DFT results

PET-MAD, harmonic, on a structure that the potential relaxed and DFT didn't gives WSi2O7 (C2) a ratio of the lowest phonon gap's upper edge to its lower (1 if there is no gap) by a learned potential of 1, a zero-point energy by a learned potential of 88.6 meV per atom and a vibrational entropy at 298 K by a learned potential of 168 J/(mol K).

a learned potential, harmonic, on a structure that the potential relaxed and DFT didn't gives Mg2HgTe3 (Cc) a ratio of the lowest phonon gap's upper edge to its lower (1 if there is no gap) by a learned potential of 1.73, a zero-point energy by a learned potential of 25.7 meV per atom and a vibrational entropy at 298 K by a learned potential of 255.0 J/(mol K).

a learned potential, harmonic, on a structure that the potential relaxed and DFT didn't predicts that AgIn2PSe2 (I-4m2) (element: Ag) has a ratio of the lowest phonon gap's upper edge to its lower (1 if there is no gap) by a learned potential of 1.06, a zero-point energy by a learned potential of 29.0 meV per atom, a vibrational entropy at 298 K by a learned potential of 235.8 J/(mol K), a mean frequency of Ag's vibrations by a learned potential of 77 cm⁻¹ and a root-mean-square displacement of Ag along one axis at 298 K by a learned potential of 0.203 Å.

PET-MAD, harmonic, on a structure that the potential relaxed and DFT didn't predicts that Mo4Te3 (P2_1/m) has a ratio of the lowest phonon gap's upper edge to its lower (1 if there is no gap) by a learned potential of 1, a zero-point energy by a learned potential of 23.7 meV per atom and a vibrational entropy at 298 K by a learned potential of 284.9 J/(mol K).

a learned potential, harmonic, on a structure that the potential relaxed and DFT didn't predicts that Na4SrFe3P4O16 (Pm) has a ratio of the lowest phonon gap's upper edge to its lower (1 if there is no gap) by a learned potential of 1.02, a zero-point energy by a learned potential of 80.4 meV per atom and a vibrational entropy at 298 K by a learned potential of 543 J/(mol K).

a learned potential, harmonic, on a structure that the potential relaxed and DFT didn't gives Na14Cu7Ti5Sn2O28 (C2/m) a ratio of the lowest phonon gap's upper edge to its lower (1 if there is no gap) by a learned potential of 1, a zero-point energy by a learned potential of 61.3 meV per atom and a vibrational entropy at 298 K by a learned potential of 1081 J/(mol K).

PET-MAD, harmonic, on a structure that the potential relaxed and DFT didn't gives Sc2Ta3Ir5 (P2_1/m) a ratio of the lowest phonon gap's upper edge to its lower (1 if there is no gap) by a learned potential of 1, a zero-point energy by a learned potential of 26.9 meV per atom and a vibrational entropy at 298 K by a learned potential of 370 J/(mol K).

a learned potential, harmonic, on a structure that the potential relaxed and DFT didn't predicts that Ca10Sb4O3 (I4/mmm) (element: Ca) has a ratio of the lowest phonon gap's upper edge to its lower (1 if there is no gap) by a learned potential of 1, a zero-point energy by a learned potential of 34.8 meV per atom, a vibrational entropy at 298 K by a learned potential of 541 J/(mol K), a mean frequency of Ca's vibrations by a learned potential of 180 cm⁻¹ and a root-mean-square displacement of Ca along one axis at 298 K by a learned potential of 0.100 Å.

a learned potential, harmonic, on a structure that the potential relaxed and DFT didn't predicts that Sr3Fe2O5 (Immm) has a ratio of the lowest phonon gap's upper edge to its lower (1 if there is no gap) by a learned potential of 1, a zero-point energy by a learned potential of 49.5 meV per atom and a vibrational entropy at 298 K by a learned potential of 241 J/(mol K).

PET-MAD, harmonic, on a structure that the potential relaxed and DFT didn't gives RuSnSi2As5 (Pca2_1) a ratio of the lowest phonon gap's upper edge to its lower (1 if there is no gap) by a learned potential of 1.16, a zero-point energy by a learned potential of 37.9 meV per atom and a vibrational entropy at 298 K by a learned potential of 272.7 J/(mol K).

PET-MAD, harmonic, on a structure that the potential relaxed and DFT didn't gives LaW2N3 (P4/mmm) a ratio of the lowest phonon gap's upper edge to its lower (1 if there is no gap) by a learned potential of 1.13, a zero-point energy by a learned potential of 54.6 meV per atom and a vibrational entropy at 298 K by a learned potential of 150.0 J/(mol K).

PET-MAD, harmonic, on a structure that the potential relaxed and DFT didn't predicts that Zn2MoO5 (C2/m) has a ratio of the lowest phonon gap's upper edge to its lower (1 if there is no gap) by a learned potential of 1.13, a zero-point energy by a learned potential of 63.2 meV per atom and a vibrational entropy at 298 K by a learned potential of 192.0 J/(mol K).

a learned potential, harmonic, on a structure that the potential relaxed and DFT didn't predicts that Sc4AgAlSi4 (P4/m) has a ratio of the lowest phonon gap's upper edge to its lower (1 if there is no gap) by a learned potential of 1.17, a zero-point energy by a learned potential of 44.5 meV per atom and a vibrational entropy at 298 K by a learned potential of 252 J/(mol K).

PET-MAD, harmonic, on a structure that the potential relaxed and DFT didn't predicts that SrInO2(NO2) (P-1) has a ratio of the lowest phonon gap's upper edge to its lower (1 if there is no gap) by a learned potential of 1.53, a zero-point energy by a learned potential of 69.6 meV per atom and a vibrational entropy at 298 K by a learned potential of 164.5 J/(mol K).

PET-MAD, harmonic, on a structure that the potential relaxed and DFT didn't predicts that Ag2Be2SnS5 (Pc) has a ratio of the lowest phonon gap's upper edge to its lower (1 if there is no gap) by a learned potential of 1.11, a zero-point energy by a learned potential of 46.1 meV per atom and a vibrational entropy at 298 K by a learned potential of 296 J/(mol K).

a learned potential, harmonic, on a structure that the potential relaxed and DFT didn't predicts that SrMg2Zn3 (Cmmm) has a ratio of the lowest phonon gap's upper edge to its lower (1 if there is no gap) by a learned potential of 1, a zero-point energy by a learned potential of 24.9 meV per atom and a vibrational entropy at 298 K by a learned potential of 233.4 J/(mol K).

PET-MAD, harmonic, on a structure that the potential relaxed and DFT didn't predicts that Zn3HfPN5 (Cm) has a ratio of the lowest phonon gap's upper edge to its lower (1 if there is no gap) by a learned potential of 1.03, a zero-point energy by a learned potential of 76.5 meV per atom and a vibrational entropy at 298 K by a learned potential of 181 J/(mol K).

a learned potential, harmonic, on a structure that the potential relaxed and DFT didn't gives Cu3CdNi4V16O48 (C2) (element: Cd) a ratio of the lowest phonon gap's upper edge to its lower (1 if there is no gap) by a learned potential of 1.02, a zero-point energy by a learned potential of 73.6 meV per atom, a vibrational entropy at 298 K by a learned potential of 1454 J/(mol K) and a mean frequency of Cd's vibrations by a learned potential of 123 cm⁻¹.

PET-MAD, harmonic, on a structure that the potential relaxed and DFT didn't gives RuInAs2 (Pmn2_1) a ratio of the lowest phonon gap's upper edge to its lower (1 if there is no gap) by a learned potential of 1, a zero-point energy by a learned potential of 30.7 meV per atom and a vibrational entropy at 298 K by a learned potential of 141.6 J/(mol K).

a learned potential, harmonic, on a structure that the potential relaxed and DFT didn't gives YOsSi (Pnma) a ratio of the lowest phonon gap's upper edge to its lower (1 if there is no gap) by a learned potential of 1.3, a zero-point energy by a learned potential of 36.0 meV per atom and a vibrational entropy at 298 K by a learned potential of 93.6 J/(mol K).

PET-OMat, harmonic, on a structure that the potential relaxed and DFT didn't gives BaAu2NbS4 (Cm) a ratio of the lowest phonon gap's upper edge to its lower (1 if there is no gap) by a learned potential of 1.13, a zero-point energy by a learned potential of 33.2 meV per atom and a vibrational entropy at 298 K by a learned potential of 305.6 J/(mol K).

a learned potential, harmonic, on a structure that the potential relaxed and DFT didn't gives Ca2FeOsO6 (P2_1/c) a ratio of the lowest phonon gap's upper edge to its lower (1 if there is no gap) by a learned potential of 1.1, a zero-point energy by a learned potential of 63.3 meV per atom and a vibrational entropy at 298 K by a learned potential of 199 J/(mol K).

PET-MAD, harmonic, on a structure that the potential relaxed and DFT didn't predicts that Ag2IrGa (P4mm) has a ratio of the lowest phonon gap's upper edge to its lower (1 if there is no gap) by a learned potential of 1, a zero-point energy by a learned potential of 22.7 meV per atom and a vibrational entropy at 298 K by a learned potential of 164.8 J/(mol K).

a learned potential, harmonic, on a structure that the potential relaxed and DFT didn't predicts that Ca2Rh3In (R-3m) has a ratio of the lowest phonon gap's upper edge to its lower (1 if there is no gap) by a learned potential of 1, a zero-point energy by a learned potential of 26.7 meV per atom and a vibrational entropy at 298 K by a learned potential of 220.8 J/(mol K).

a learned potential, harmonic, on a structure that the potential relaxed and DFT didn't predicts that TiNb2Ga (Ama2) has a ratio of the lowest phonon gap's upper edge to its lower (1 if there is no gap) by a learned potential of 1, a zero-point energy by a learned potential of 28.5 meV per atom and a vibrational entropy at 298 K by a learned potential of 139.2 J/(mol K).

a learned potential, harmonic, on a structure that the potential relaxed and DFT didn't predicts that Sr7Mg5Cd12As16 (P-3m1) (element: Mg) has a ratio of the lowest phonon gap's upper edge to its lower (1 if there is no gap) by a learned potential of 1.07, a zero-point energy by a learned potential of 24.9 meV per atom, a vibrational entropy at 298 K by a learned potential of 1572 J/(mol K) and a mean frequency of Mg's vibrations by a learned potential of 193 cm⁻¹.

a learned potential, harmonic, on a structure that the potential relaxed and DFT didn't predicts that GaVO4 (Pc) has a ratio of the lowest phonon gap's upper edge to its lower (1 if there is no gap) by a learned potential of 1.12, a zero-point energy by a learned potential of 76.6 meV per atom and a vibrational entropy at 298 K by a learned potential of 129.0 J/(mol K).

a learned potential, harmonic, on a structure that the potential relaxed and DFT didn't predicts that Rb2GeI2Cl2 (Cmcm) has a ratio of the lowest phonon gap's upper edge to its lower (1 if there is no gap) by a learned potential of 1, a zero-point energy by a learned potential of 16.9 meV per atom and a vibrational entropy at 298 K by a learned potential of 355.6 J/(mol K).

PET-OMat, harmonic, on a structure that the potential relaxed and DFT didn't predicts that NiSi2O5 (P2/c) has a ratio of the lowest phonon gap's upper edge to its lower (1 if there is no gap) by a learned potential of 1.11, a zero-point energy by a learned potential of 90.4 meV per atom and a vibrational entropy at 298 K by a learned potential of 123.2 J/(mol K).

PET-OMat, harmonic, on a structure that the potential relaxed and DFT didn't gives MnWO4(SeO3) (P2_1/c) a ratio of the lowest phonon gap's upper edge to its lower (1 if there is no gap) by a learned potential of 1.03, a zero-point energy by a learned potential of 70.6 meV per atom and a vibrational entropy at 298 K by a learned potential of 185 J/(mol K).

a learned potential, harmonic, on a structure that the potential relaxed and DFT didn't gives BaMo2O7 (Cmc2_1) a ratio of the lowest phonon gap's upper edge to its lower (1 if there is no gap) by a learned potential of 1.64, a zero-point energy by a learned potential of 69.5 meV per atom and a vibrational entropy at 298 K by a learned potential of 226 J/(mol K).

PET-MAD, harmonic, on a structure that the potential relaxed and DFT didn't gives CrHfO5 (C222_1) a ratio of the lowest phonon gap's upper edge to its lower (1 if there is no gap) by a learned potential of 1.18, a zero-point energy by a learned potential of 75.6 meV per atom and a vibrational entropy at 298 K by a learned potential of 133.7 J/(mol K).